Simulation summary

r²SCAN run on fcc cadmium metal finished: cell volume V = 85.87 Å³, number of atoms in the cell = 4
PBEsol run on Co3FeCa2Si4 (space group C222) finished: volume of the conventional unit cell = 292.1 Å³, number of formula units Z = 2
r²SCAN run on Pb2RbF5 (space group I4/mcm) finished: unit cell volume (Z = 4) = 609.6 Å³
MACE-MPA-0 (machine-learned potential) run on PtCuAl6 (space group P4/mmm) finished: unit cell volume = 119.0 Å³, number of formula units Z = 1
PET-MAD-S 1.6 (machine-learned potential) run on SnMoZr6 (space group Pm-3) finished: unit-cell volume (8 atoms) = 173.6 Å³
r²SCAN run on CaZnSi2N4 (space group I-4) finished: conventional cell volume = 179.9 Å³, number of atoms in the cell = 16
PET-OMat-S (machine-learned potential) run on Hg2Mg2S3Se (space group R-3m) finished: volume of the unit cell (hexagonal axes) = 493.4 Å³, number of formula units Z = 3
MACE-MPA-0 (machine-learned potential) run on Ni2PdCo3Fe2 (space group Pmm2) finished: volume of the conventional unit cell (Z = 1) = 95.44 Å³
rSCAN run on Sn4CuAu3 (space group P-3m1) finished: cell volume V = 174.3 Å³, number of formula units Z = 1
PET-OMat-S (machine-learned potential) run on Ta2Nb2GeP7 (space group P1) finished: unit cell volume = 198.3 Å³, number of atoms in the cell = 12
r²SCAN+U run on Fe3CoLi4O8 (space group R-3m) finished: cell volume V (hexagonal axes, 48 atoms) = 423.8 Å³
PBEsol run on Ga3PAsSb (space group Imm2) finished: unit cell volume (Z = 2) = 283.1 Å³
WC run on La2CrRu3P4 (space group P-4m2) finished: volume of the unit cell = 166.4 Å³, number of formula units Z = 1
r²SCAN+D3(BJ) run on BiSI (bismuth sulfide iodide) (space group P21/m) finished: conventional cell volume (Z = 2) = 209.7 Å³
PBE0 run on Ta2K3AsS11 (space group Cc) finished: unit cell volume = 1791 Å³, number of formula units Z = 4
WC run on LiNaK2Te2 (space group P-4m2) finished: volume of the conventional unit cell = 191.8 Å³, number of formula units Z = 1
HSE06+D3(BJ) run on HfSnS4 (space group Cm) finished: cell volume = 259.9 Å³, number of formula units Z = 2
HISS run on TiN (titanium mononitride) (space group P-62m) finished: cell volume = 61.22 Å³, number of formula units Z = 3
r²SCAN run on CoMn3 (space group P42/mnm) finished: conventional cell volume = 208.0 Å³, number of formula units Z = 4
HSE06 run on ordered In2.5Ga0.5S4 (space group I-4) finished: cell volume (28 atoms) = 656.5 Å³
r²SCAN run on SmFeO3 (space group Pnma) finished: cell volume = 233.8 Å³, number of formula units Z = 4
r²SCAN run on AgCa3C (space group P-1) finished: unit-cell volume (Z = 2) = 277.4 Å³
r²SCAN run on Ti3NbCo2 (space group P4/mmm) finished: unit cell volume = 86.38 Å³, number of formula units Z = 1
r²SCAN run on aluminum orthophosphate-31 finished: unit cell volume (hexagonal axes, 108 atoms) = 1893 Å³